Computed values

r2SCAN+U gives AgCoF5 [P2/m, No. 10] a total magnetization per formula unit of 0.00 μB.
optB86b-vdW gives MnPdCo3Ni3 [Pm, No. 6] (remark: another spin order may be lower) a magnetic moment per formula unit of 10.79 μB.
HSE06 predicts that InNiVBr6 [P312, No. 149] (remark: not the ground state) has a total magnetic moment of 4.03 μB/formula unit.
BLYP predicts that CuHg(SeO3)2 [P21/c] (remark: it relaxed far from the starting structure; in its own antiferromagnetic order) has a net moment of 0.00 μB/formula unit.
r2SCAN gives ScNiSn [Pnma, No. 62] a total magnetic moment of 0.00 μB per formula unit.
r2SCAN gives magnesium aluminium oxide spinel a total magnetization per formula unit of 0.00 μB.
r2SCAN+U gives Mn13FeSi2O22 [P-3m1, No. 164] a total moment μ_tot of 53.00 μB per formula unit.
r2SCAN+U predicts that Mg2VO4 [I41/amd, No. 141] (remark: the magnetic order is undecided) has a total spin moment per formula unit of 1.00 μB.
r2SCAN gives LaCoNi [Imma, No. 74] a total spin moment of 0.00 μB per formula unit.
HSE06 predicts that HfO(OH)Cl [C2/m, No. 12] has a net moment of 0.00 μB/formula unit.
vdW-DF-cx predicts that silicon(IV) sulfide [P63mc, No. 186] has a total magnetic moment of 0.00 μB per formula unit.
r2SCAN gives GaPO4 [P21/c] a net magnetic moment of 0.00 μB per formula unit.
r2SCAN gives PtSnGe [P21, No. 4] a total spin moment per formula unit of 0.00 μB.
r2SCAN gives UCoSiC [P4/nmm, No. 129] a total magnetic moment of 0.00 μB/formula unit.
PBEsol+U+SOC gives BaEu4Y4 [I4/mmm] (remark: another spin order may be lower) a net moment of 30.17 μB/formula unit.
r2SCAN predicts that Ti3Mn2Sn3 [Cmcm, No. 63] (remark: the magnetic order is undecided) has a total spin moment per formula unit of 0.00 μB.
r2SCAN+U gives Rh2O3(II)-type Fe2O3 [Pbcn] a total magnetic moment of 0.00 μB/formula unit.
MS-PBEl predicts that MoIr2CuAl4 [P4mm, No. 99] (remark: another spin order may be lower) has a total magnetic moment per formula unit of 0.76 μB.
PBE gives TiTaMn4 [C2/m, No. 12] a magnetic moment of 0.00 μB/formula unit.
PBEsol gives Fe5NiSi2 [P-4m2] a total spin moment per formula unit of 9.47 μB.
r2SCAN predicts that Ta6MoCr [I4/mmm] has a magnetic moment of 1.2 μB/formula unit.
r2SCAN+rVV10 predicts that cesium diiodobromide [Cmc21, No. 36] has a net magnetic moment of 0.00 μB per formula unit.
r2SCAN gives MgRu [P63/mmc, No. 194] (remark: the magnetic order is undecided) a net moment per formula unit of 0.4 μB.
PBE gives FePd2PtNi4 [P4mm, No. 99] (remark: another spin order may be lower) a total moment μ_tot of 6.62 μB per formula unit.
r2SCAN+rVV10 predicts that Pb2BiO2I3 [P4mm, No. 99] has a total spin moment of 0.00 μB/formula unit.
r2SCAN+rVV10 gives NdW6S8 [R-3] (remark: 4f moments left out) a net moment per formula unit of 0.00 μB.
HSE06 gives RbF3 [R-3m, No. 166] a net moment per formula unit of 0.00 μB.
PBEsol+SOC predicts that MoCo2NiAl2 [I4mm] has a net moment per formula unit of 0.40 μB.
r2SCAN+rVV10 gives KAgSe2 [Imma, No. 74] a total moment μ_tot of 0.00 μB per formula unit.
rev-vdW-DF2 gives La4ZnTe3 [Cmmm, No. 65] a total spin moment per formula unit of 0.00 μB.
r2SCAN+rVV10 gives Nb2Se [P4/ncc, No. 130] a total magnetic moment of 0.00 μB per formula unit.
PBE gives LiGd2VO6 [P21/c] a total magnetization per formula unit of 0.00 μB.